First-principles data

crystal & space group & case & functional & remark & result \\
\hline
W₃CsCl₉ & P-3 & evaluated at temperature T = 600 K & r²SCAN+U+rVV10 & - & median mean free path Λ of thermal energy carriers 7.8 nm; κ-weighted median phonon speed 1.4 km/s; median heat-carrier lifetime 5.5 ps \\
TiIn₃Y₃S₈ & R-3m & - & r²SCAN+SOC & The undoped crystal's own electrons and holes change the coefficient by 10 μV/K or more up to 10¹⁹ per cm³ at 300 K, up to 10¹⁹ at 600 K and up to 10²⁰ at 900 K, and the second set's often at heavier doping and lower temperature too. Those values hang on the gap, and on giving electrons and holes the same relaxation time. r2SCAN usually makes a gap too narrow. HSE06 gives these bands a gap of 0.30 eV & σ/τ at zero doping and T = 300 K 1.3 ×10¹⁸ per Ω m s; σ/τ at zero doping and T = 600 K 3.3 ×10¹⁸ per Ω m s; σ/τ at zero doping and T = 900 K 6.1 ×10¹⁸ per Ω m s \\
CuKO₂ & Cmcm & - & r²SCAN & without LO-TO splitting & highest-frequency Γ mode without LO–TO splitting 685 1/cm \\
Ag₂Ba₂SeSF₂ & P4mm & - & r²SCAN & - & rms vibrational amplitude of silver along a single axis at T = 0 K 0.052 Å; rms vibrational amplitude of barium along a single axis at T = 0 K 0.038 Å; rms vibrational amplitude of selenium along a single axis at T = 0 K 0.045 Å; rms vibrational amplitude of sulfur along a single axis at T = 0 K 0.057 Å; rms vibrational amplitude of fluorine along a single axis at T = 0 K 0.065 Å \\
HfTe₆Cl₆ & Pbcm & - & r²SCAN+rVV10 & - & per-atom electron population of the occupied Hf(5d) states 2.4; per-atom electron population of the occupied Te(5s) states 1.9; Te 5s-band center vs. VBM (occupied states) -10.98 eV; per-atom electron population of the occupied Te(5p) states 3.8; Te 5p-band center vs. VBM (occupied states) -2.72 eV; per-atom electron population of the occupied Cl(3p) states 5.5 \\
amorphous Zr₂Al₂O₇ & - & P_Al & HSE & this method failed its lab check; a learned potential made the glass; the carrier often lies away from the defect & σ of ε(+2/+1) − E_VBM over sites 0.26 eV; σ of ε(+1/0) − E_VBM over sites 0.56 eV \\
monoclinic GeP & - & - & r²SCAN+SOC & - & valence-band spin splitting 0.00 meV; spin-splitting parameter α of the valence band 0.00 eV Å; CB spin splitting 0.00 meV; SOC-induced spin-splitting parameter α (conduction band) 0.00 eV Å \\
ScTiCo & P-62m & - & r²SCAN & - & imaginary part of the interband dielectric function at 0.5 eV 36; imaginary part of the interband dielectric function at 0.75 eV 23; imaginary part of the interband dielectric function at 1 eV 23; imaginary part of the interband dielectric function at 1.25 eV 29; imaginary part of the interband dielectric function at 1.5 eV 28; imaginary part of the interband dielectric function at 2 eV 19 \\
beta-OsP4 & P-1 & (22-1) surface, ending in 2 P over Os3P8, from the bulk band edges & r²SCAN & - & E_vac − E_VBM 5.4 eV \\
C6H14N4O6Zn & P-1 & - & r²SCAN & - & r2SCAN gap without SOC 5.45 eV \\
Pd₂KSb₂ & C2/m & - & r²SCAN+rVV10 & - & volume 24 Å³/atom \\
ZnS & - & Ag interstitial migration, zinc-blende, +1 charge state & r²SCAN & this method missed its lab check & 3D migration barrier 0.27 eV \\
InAg₃La₁₂Ge₄S₂₈ (11-22) & P3 & - & r²SCAN & perhaps lowered by a distortion & E_surf 0.6 J/m2 \\
Y2Ru3Si & P63/mmc & - & r²SCAN & - & μ_Y -0.09 μ_B; μ_Ru 0.75 μ_B; μ_Si -0.03 μ_B \\
CrTeSe & C2/m & - & r²SCAN+rVV10 & - & nearest-neighbour bond length d(Cr–Se) 2.50 Å; nearest-neighbour bond length d(Cr–Te) 2.68 Å \\
Ruddlesden-Popper Mn₂Gd₂BaO₇ & P4₂/mnm & - & r²SCAN+U & - & imaginary part of the interband dielectric function at 0.5 eV 3.4; imaginary part of the interband dielectric function at 0.75 eV 4.9; imaginary part of the interband dielectric function at 1 eV 4.0; imaginary part of the interband dielectric function at 1.25 eV 6.4; imaginary part of the interband dielectric function at 1.5 eV 5.3; imaginary part of the interband dielectric function at 2 eV 1.9 \\
Ru₆Sc₅La & Immm & - & r²SCAN & - & Fermi-level density of states 0.50 per eV per atom \\
Cs2BeCrSe4 & Fddd & - & r²SCAN+rVV10 & - & me* 2.80 m_0 \\
NiFe₂P₃O₁₂ & R-3c & - & r²SCAN+U & - & rms vibrational amplitude of nickel along a single axis at T = 298 K 0.081 Å; rms vibrational amplitude of iron along a single axis at T = 298 K 0.072 Å; rms vibrational amplitude of phosphorus along a single axis at T = 298 K 0.070 Å; rms vibrational amplitude of oxygen along a single axis at T = 298 K 0.104 Å \\
Cu3GeO4 & - & (010) film, about 11 Å thick (on the ordered crystal's own axes), with Se for the outermost O & HSE12s & doubtful: this k-mesh is coarse for a metal & workfunction 5.3 eV \\
AuAg₃S₂ & R32 & - & r²SCAN & - & ΔE(VB1–VB2) 0.43 eV \\
W₄SrO₁₂ & Im-3m & - & r²SCAN+U & - & nearest-neighbour bond length d(W–O) 1.92 Å; nearest-neighbour bond length d(Sr–O) 2.68 Å \\
C12H4N2S2 & P-1 & - & r²SCAN+rVV10 & - & shear modulus of elasticity 5.4 GPa; E 14.2 GPa; lateral contraction ratio ν 0.32; ρ_calc 1.67 g/cm³; bulk modulus under hydrostatic loading 12.2 GPa; AU 5.9 \\
CuGeF₄ & C2/c & constrained to the MnGeF₄ lattice & PBE0 & - & theoretical band-gap energy 3.4 eV \\
orthorhombic SiP₂ & Pbam & Se_P, lattice site 4h, frac. coords 0.04 0.88 0.5, in the growth limit where the defect forms most readily & r²SCAN+rVV10 with HSE06 band edges & - & energy of formation for net charge +1 with the electron chemical potential at the VBM -0.08 eV; energy of formation for net charge 0 with the electron chemical potential at the VBM 1.75 eV \\
Sn₂Li₇ & Cmmm & - & r²SCAN+SOC & The undoped crystal's own electrons and holes change the coefficient by 10 μV/K or more up to 10²⁰ per cm³ at 300 K, up to 10²¹ at 600 K and up to 10²¹ at 900 K, and the second set's often at heavier doping and lower temperature too. Those values, of which some even have their sign reversed, hang on the overlap, and on giving electrons and holes the same relaxation time. r2SCAN can close a real gap. HSE06 gives these bands no gap & intrinsic Seebeck coefficient at 300 K -7 μV/K; intrinsic Seebeck coefficient at 600 K -10 μV/K; intrinsic Seebeck coefficient at 900 K -9 μV/K \\
SrMgSbF & P4/nmm & at 600 K & r²SCAN & - & phononic part of the thermal conductivity for heat flow along the crystallographic a axis 1.8 W/m·K; phonon thermal conductivity along b 1.8 W/m·K; c-axis phonon thermal conductivity kph 1.1 W/m·K \\
V₈BaO₁₆ (001) & P-1 & 2 O termination above 2 O and 2 V and, on the other side, 2 O termination above 2 V & r²SCAN & - & average surface energy 0.99 J/m2; mean direction-averaged surface stress (tensile positive) -0.6 N/m \\
NbAl₃Ba₃Si₂O₁₄ & P321 & - & HSE & - & volume 14 Å³/atom \\
BaSiO₃ & R-3m & (0001) in-plane biaxial strain of -1.5% & HSE & doubtful: two programs disagree under PBEsol & strain-induced change in total energy 6.713 meV atom⁻¹ \\
Ag₂CuMg₃Y₃ & P-62m & - & r²SCAN & - & Fermi-level density of states 0.79 per eV per atom \\
Ag₄PdSr & P-6m2 & - & PET-OMat-S (machine-learned potential) & without LO-TO splitting & highest-frequency Γ mode without LO–TO splitting 195 1/cm \\